r2SCAN+rVV10 run on C9H10HoNO9 in P-1 finished: EFG tensor eigenvalue Vzz for N = -4.05 ×10²¹ V/m², EFG asymmetry parameter η at the N site = 0.53, modulus of the nitrogen nuclear quadrupole coupling e²Qq/h = 2.00 MHz, highest NQR transition frequency for N = 1.77 MHz
r2SCAN+rVV10 run on BiMnBaF in P4/nmm, no. 129 finished: EFG tensor eigenvalue Vzz for F = -0.22 ×10²¹ V/m², EFG asymmetry parameter η at the F site = 0.00
r2SCAN run on ordered Mg0.5Zn0.5Se0.5S0.5 in R3m, no. 160 finished: average phonon frequency of the Mg atoms = 258 cm⁻¹, average phonon frequency of the Zn atoms = 145 cm⁻¹, average phonon frequency of the Se atoms = 154 cm⁻¹, average phonon frequency of the S atoms = 248 cm⁻¹
BLYP run on Ba2EuSbO6 in Fm-3m finished: formation energy from the elements = -2.5 eV/atom
r2SCAN run on Zn2AgPt9 in P4/mmm, no. 123 finished: unscreened free-carrier plasma energy ħω_p = 5.22 eV, unscreened plasma energy (minimum over polarisation directions) = 5.10 eV, quasi-static Q_LSPR (−ε1/ε2) at 633 nm = 0.75, percentage of solar radiation absorbed by an opaque slab = 27 %, visible light transmission (VLT) through a 10 nm film = 21 %, width of the hyperbolic frequency range = 0.00 eV
r2SCAN run on MoNa2Te4O12 in C2/c, no. 15 finished: modulus of the molybdenum nuclear quadrupole coupling e²Qq/h = 2.31 MHz, highest NQR transition frequency for Mo = 0.649 MHz
r2SCAN+rVV10 run on amorphous As13Te56S31 (remark: a learned potential made the glass) finished: volumetric mass density = 4.75 g/cm³
HSE06 run on VSbO2F6 in P-1, no. 2 finished: theoretical direct gap Eg^dir = 4.81 eV, theoretical E_gap with SO coupling = 4.79 eV, theoretical direct band gap with SOC = 4.81 eV
r2SCAN run on Ga4As3P in P-43m, neutral Ga vacancy, Ga-rich finished: unrelaxed formation energy E_f = 4.20 eV, total moment difference (final − initial) = 0.9 Bohr magnetons
r2SCAN run on HfGeAs in P4/nmm, no. 129 finished: hafnium 5d density of states at the Fermi energy per eV per hafnium atom = 0.36, germanium 4s density of states at the Fermi energy per eV per germanium atom = 0.029, germanium 4p density of states at the Fermi energy per eV per germanium atom = 0.20, arsenic 4s density of states at the Fermi energy per eV per arsenic atom = 0.015, arsenic 4p density of states at the Fermi energy per eV per arsenic atom = 0.30
r2SCAN run on GaCu2Ti3 in P4/mmm, no. 123 finished: mean-field ordering temperature = 278 K, magnon bandwidth W = 424 meV
r2SCAN + spin-orbit coupling run on Fe8ZrYB2 in P6/mmm, no. 191 finished: magneto-crystalline anisotropy energy density K_MCA = -1.06 MJ/m³, magnetic anisotropy energy (MAE) = -0.13 meV per magnetic atom, spin magnetisation = 1.25 T
r2SCAN run on LaIn3 in Pm-3m finished: mean force-constant self-term for La = 113 N/m, mean force-constant self-term for In = 51 N/m
r2SCAN run on neodymium hexaboride in Pm-3m, no. 221 finished: real dielectric function ε1(633 nm) = -0.10, ε″(633 nm) = 1.0
r2SCAN run on tetragonal SrHfO3 in I4/mcm, (110) surface, ending in Sr2O2 over O, from the bulk band edges finished: surface IP = 4.6 eV
r2SCAN+rVV10 run on LiAsBr4 in C2/c, no. 15 finished: minimum As–Br interatomic distance = 2.43 Å, minimum Li–Br interatomic distance = 2.71 Å
r2SCAN+rVV10 run on CsCmGeS4 in P2_12_12_1, no. 19 finished: average Bader volume per Cs atom = 38.5 Å³, mean Bader volume per curium atom = 19.6 Å³, average Bader volume per Ge atom = 12.1 Å³, average Bader volume per S atom = 30.8 Å³
r2SCAN run on Ag15Cu8HgP8O32 in P1, no. 1 (remark: the magnetic order is undecided) finished: maximum on-site magnetic moment = 0.51 Bohr magnetons, magnetic polarization J = 0.01 T
r2SCAN+rVV10 run on C14H20BN in P21/m finished: theoretical E_gap = 2.7 eV
r2SCAN run on PdTaB in Cmcm, no. 63 finished: unscreened plasma frequency = 4.64 eV, rms Fermi velocity ⟨v_F²⟩^(1/2) = 5.50 ×10⁵ m/s, ρ·λ = 13.8 ×10⁻¹⁶ Ω m², plasma frequency along the direction where it is lowest = 2.78 eV, maximum plasma frequency = 5.40 eV, resistivity scaling figure of merit ρλ for the best axis = 10.5 ×10⁻¹⁶ Ω m²
r2SCAN run on YNi2Ga3 in P6/mmm finished: EFG tensor eigenvalue Vzz for Ni = -2.07 ×10²¹ V/m², EFG asymmetry parameter η at the Ni site = 0.08, modulus of the nickel nuclear quadrupole coupling e²Qq/h = 8.09 MHz, highest NQR transition frequency for Ni = 4.05 MHz
r2SCAN run on SnSr2O2S2 in C2/m, no. 12 finished: Sr root mean square displacement (1D RMSD) at 0 K = 0.042 Å, Sn root mean square displacement (1D RMSD) at 0 K = 0.037 Å, O root mean square displacement (1D RMSD) at 0 K = 0.057 Å, S root mean square displacement (1D RMSD) at 0 K = 0.055 Å
r2SCAN+rVV10 run on PaSc2Tl2S6 in C2/m, no. 12 finished: effective density of states for holes at T = 300 K = 7.6e+20 cm⁻³, valence-band separation Ev1 − Ev2 within the VBM spin channel = 1.59 eV, splitting between the highest spin-up and highest spin-down valence states = 1.54 eV
HSE06 run on SnSi2O6 in C222, no. 21, P2 chemical order, 67% hetero-pairs (remark: doubtful: it includes the strain energy of another functional's geometry) finished: configurational energy relative to the ordered C222 structure containing 67% unlike pairs = 16.86 meV per atom
r2SCAN+rVV10 run on C4H3BrN2 in P2_1/c, no. 14 finished: energy above the hull (EAH) = 359 meV per atom, atomisation energy per atom = 4.81 eV/atom, crystal density = 2.21 g/cm³
r2SCAN run on ruthenium dioxide in Pbcn, no. 60 finished: ε″ (interband, 0.5 eV) = 44, ε″ (interband, 0.75 eV) = 36, ε″ (interband, 1 eV) = 26, ε″ (interband, 1.25 eV) = 26, ε″ (interband, 1.5 eV) = 24, ε″ (interband, 2 eV) = 7.0
PBEsol run on PbSiGe6 in I-4, no. 82, (001)-plane biaxial strain: +1% finished: wavenumber of the lowest-lying optical phonon at the Brillouin zone centre (negative if imaginary) = 55.38 cm⁻¹
r2SCAN+rVV10 shifted to the HSE06 gap run on C11H11F5O3S in P-1, no. 2 finished: refractive index in the long-wavelength limit = 1.78, ε_inf = 3.17, n(589 nm) = 1.88, static electronic birefringence = 0.587, birefringence Δn at 589 nm = 0.795, direct absorption onset at α = 1 μm⁻¹ = 3.36 eV
r2SCAN run on W5Mo in Cmmm finished: incompressibility = 312 GPa
HSE06 + spin-orbit coupling run on Mg2SrP2 in P-3m1, no. 164, positive charge carriers (holes) finished: Seebeck coefficient α for a doping density of 1e+18/cm³ at 600 K = 653 μV/K, Seebeck coefficient α for a doping density of 1e+19/cm³ at 600 K = 455 μV/K, Seebeck coefficient α for a doping density of 1e+20/cm³ at 600 K = 264 μV/K, Seebeck coefficient α for a doping density of 1e+21/cm³ at 600 K = 102 μV/K
PBEsol run on Al2ScN3 in I-4m2, no. 119, external pressure of 5 GPa finished: wavenumber of the lowest-lying optical phonon at the Brillouin zone centre (negative if imaginary) = 204.5 cm⁻¹, mean κ_lat (T = 300 K) = 91.69 W/mK, 300 K lattice thermal conductivity (LTC) transverse to the c axis = 115.3 W/mK, mean phonon thermal conductivity κph at 300 K, excluding phonon-isotope scattering = 91.76 W/mK
r2SCAN run on Ga3FeNb2 in P6_3/mmc, no. 194 (remark: metallic, and in good metals electrons carry most of the heat) finished: Pugh's ratio B/G = 1.70, longitudinal sound velocity = 5.94 km/s, transverse sound velocity = 3.41 km/s, mean sound speed = 3.79 km/s, Debye temperature = 460 K, κph,min = 1.2 W/mK